DFT results

1. ordered Mg0.75Cd0.25O (space group Pmn21, no. 31): r²SCAN E(VB) − E(VB−1) 0.00 eV